Calculated properties

Formula; Space group; Functional; Result
Sb2AlNAs2; I-4m2; r²SCAN; "volume of the unit cell 284.6 Å³; number of atoms in the cell 12; volume per atom 23.72 Å³"
KSmSe4; P4/nbm; r²SCAN+rVV10; unit cell volume (Z = 2) 325.1 Å³
Co2RuSb4; I4/mmm; r²SCAN+rVV10; "volume of the conventional unit cell 263.2 Å³; number of atoms in the cell 14"
Ba3V2O8; R-3m; HSE06+D3; cell volume (hexagonal axes, 39 atoms) 597.5 Å³
Sr4ZnCdGe4O2S12; P-4; r²SCAN; "volume of the unit cell 568.0 Å³; number of atoms in the cell 24"
GaSc3AlN5; Cm; PET-OMAD-S (machine-learned potential); "unit cell volume 205.6 Å³; number of atoms in the cell 20"
CaSnTeO6; P312; PBEsol; "unit-cell volume 121.0 Å³; number of atoms in the cell 9"
Ba3GaBi3PF2; Pma2; r²SCAN+rVV10; "unit-cell volume 588.2 Å³; number of atoms in the cell 20; volume per atom 29.41 Å³"
Ga2ScAs3; Cm; PBE; "volume of the unit cell 613.5 Å³; number of atoms in the cell 24"
ZrAgInAl; Pmmm; MS-B86bl; "unit-cell volume (4 atoms) 76.85 Å³; volume per atom 19.21 Å³"
Sc2GeN; P6_3/mmc; r²SCAN; unit cell volume (8 atoms) 122.7 Å³
Cu2Sb-type MnAlGe; P4/nmm; r²SCAN+rVV10; "unit cell volume (Z = 2) 88.26 Å³; volume per atom 14.71 Å³"
Mo5PtAl2; P-4m2; r²SCAN; "volume of the unit cell (8 atoms) 121.9 Å³; volume per atom 15.24 Å³"
Mn3FeRh2As3; Amm2; r²SCAN; unit cell volume (Z = 2) 266.6 Å³
ThMn12B6; C2/m; r²SCAN; "volume of the unit cell 430.5 Å³; number of formula units Z 2"
C8H8O2Se2; P-1; rVV10; unit cell volume (Z = 1) 215.1 Å³
VMoSSe3; P3m1; r²SCAN+D3(BJ); "unit-cell volume 118.1 Å³; number of atoms in the cell 6; volume per atom 19.68 Å³"
La2Y4Ge3O2; I4/mmm; r²SCAN; "unit cell volume (22 atoms) 513.0 Å³; volume per atom 23.32 Å³"
Sc2WC3; P3_112; r²SCAN; "volume of the unit cell (18 atoms) 205.7 Å³; volume per atom 11.43 Å³"
H4NF; P6_3mc; PBEsol; "unit cell volume 119.8 Å³; number of formula units Z 2; volume per atom 9.979 Å³"
Rb3MnSc2Se6; C2/m; r²SCAN+rVV10; volume of the conventional unit cell (Z = 2) 638.6 Å³
TaP; I41md; r²SCAN; "unit cell volume 125.8 Å³; number of atoms in the cell 8"
CaTeO4; I4_1/a; PBEsol; "volume of the unit cell 311.8 Å³; number of atoms in the cell 24"
YCuAlGa; Cmc2_1; r²SCAN; unit cell volume (16 atoms) 283.8 Å³